DFT results

Calculations on the H interstitial in MgSrBaSi₂O₇ [P2₁] (in the growth limit that most favours this defect) with r²SCAN with HSE06 band edges yield a defect formation energy with EF halfway between the VBM and CBM of 1.21 eV.

Calculations on a Cu-on-Ge antisite in CuAgGeSe₃ [Cc] (in the growth limit that most favours this defect) with r²SCAN with HSE06 band edges (remark: further charges may be stable) yield a defect formation energy with EF halfway between the VBM and CBM of 1.02 eV.

Calculations on O vacancy in C16H12K2O6 [P21/c] (site 4e at 0.42 0.24 0.42, in equilibrium with the phases into which the crystal would decompose) with r²SCAN+rVV10 with HSE06 band edges (remark: Its formation energy is below zero at every Fermi level, so either the crystal takes up this defect in bulk, or a competing phase that would limit it isn't listed) yield a defect formation energy with EF halfway between the VBM and CBM of -0.52 eV.

With r²SCAN+rVV10 with HSE06 band edges, we obtain for As on Se's site in Rb2Se2 [P-62m] (site 4h at 1/3 2/3 0.2, in the growth that favours it most) a defect formation energy with EF halfway between the VBM and CBM of 2.01 eV.

Calculations on a Be-for-Al substitution in Al₂C₃N₆ [R-3c] (Δμ from equilibrium with the host's decomposition products) with r²SCAN with HSE06 band edges (remark: further charges may be stable) yield a defect formation energy with EF halfway between the VBM and CBM of 1.75 eV.

Calculations on an In-for-Cd substitution in ordered Cd₀.₂Zn₀.₈Se [I-4m2] (in the growth limit that most favours this defect) with r²SCAN with HSE06 band edges yield a defect formation energy with EF halfway between the VBM and CBM of -0.12 eV.

With r²SCAN with HSE06 band edges, we obtain for the H interstitial in ULi₄O₅ [I4/m] (in the growth limit that most favours this defect) a defect formation energy with EF halfway between the VBM and CBM of 0.44 eV.

Calculations on Te on Sc's site in Sc2TeO6 [P42/mnm] (in the growth that favours it most) with r²SCAN with HSE06 band edges (remark: further charges may be stable) yield a defect formation energy with EF halfway between the VBM and CBM of 1.08 eV.

Calculations on interstitial Se in BiYSe₃ [P2₁/m] (in the growth limit that most favours this defect) with r²SCAN+rVV10 with HSE06 band edges (remark: further charges may be stable) yield a defect formation energy with EF halfway between the VBM and CBM of 1.24 eV.

Calculations on the H interstitial in MoHoB₄ [Pbam] (in the growth limit that most favours this defect) with r²SCAN with HSE06 band edges yield a defect formation energy with EF halfway between the VBM and CBM of 1.56 eV.

With r²SCAN with HSE06 band edges, we obtain for an As-for-Sb substitution in marcasite-type RuSb₂ (in the growth limit that most favours this defect) a defect formation energy with EF halfway between the VBM and CBM of 0.27 eV.

Calculations on Cl vacancy in GaTeCl [Pnnm] (in the growth that favours it most) with r²SCAN+rVV10 with HSE06 band edges yield a defect formation energy with EF halfway between the VBM and CBM of 1.21 eV.

Calculations on S on Al's site in MgAl2S4 [Pnma] (site 4c at 0.41 0.25 0.91, in the growth that favours it most) with r²SCAN with HSE06 band edges yield a defect formation energy with EF halfway between the VBM and CBM of 1.88 eV.

With r²SCAN with HSE06 band edges, we obtain for a Sn-for-Sb substitution in SmLi₃Sb₂ [P-3m1] (in the growth limit that most favours this defect) (remark: further charges may be stable) a defect formation energy with EF halfway between the VBM and CBM of 0.16 eV.

With r²SCAN+rVV10 with HSE06 band edges, we obtain for a Li-for-Cd substitution in CaAl2Si2-type Cd₂BaAs₂ (in the growth limit that most favours this defect) a defect formation energy with EF halfway between the VBM and CBM of -0.13 eV.

Calculations on interstitial H in SrCuSeF [P4/nmm] (in the growth that favours it most) with r²SCAN with HSE06 band edges yield a defect formation energy with EF halfway between the VBM and CBM of 2.23 eV.

Calculations on O vacancy in cubic Sc2O3 [Ia-3] (in the growth that favours it most) with r²SCAN with HSE06 band edges yield a defect formation energy with EF halfway between the VBM and CBM of -1.12 eV.

Calculations on an Al-for-Si substitution in Os₂Si₃ [Pbcn] (position 8d, fractional coordinates 0.18, 0.06, 0.59, growth limit with the lowest E_form for this defect) with r²SCAN with HSE06 band edges yield a defect formation energy with EF halfway between the VBM and CBM of 0.33 eV.

With r²SCAN+rVV10 with HSE06 band edges, we obtain for Zr on Tm's site in TmOI [P4/nmm] (in the growth that favours it most) a defect formation energy with EF halfway between the VBM and CBM of -0.30 eV.

Calculations on a F-for-Te substitution in SnCdCu₂Te₂S₂ [Fmm2] (in the growth limit that most favours this defect) with r²SCAN+rVV10 with HSE06 band edges yield a defect formation energy with EF halfway between the VBM and CBM of 0.92 eV.

Calculations on the C interstitial in 2H-WSe₂ (in the growth limit that most favours this defect) with r²SCAN+rVV10 with HSE06 band edges yield a defect formation energy with EF halfway between the VBM and CBM of 3.50 eV.

Calculations on a P-for-Si substitution in ZnAg₂SiTe₄ [I-4] (in the growth limit that most favours this defect) with r²SCAN+rVV10 with HSE06 band edges yield a defect formation energy with EF halfway between the VBM and CBM of 1.36 eV.

With r²SCAN with HSE06 band edges, we obtain for interstitial Pb in Pb₂B₂O₅ [P1] (in the growth limit that most favours this defect) (remark: further charges may be stable) a defect formation energy with EF halfway between the VBM and CBM of 1.35 eV.

With r²SCAN+rVV10 with HSE06 band edges, we obtain for a F-for-Se substitution in NbAg₃Se₂S₂ [Cmm2] (in the growth limit that most favours this defect) a defect formation energy with EF halfway between the VBM and CBM of 2.37 eV.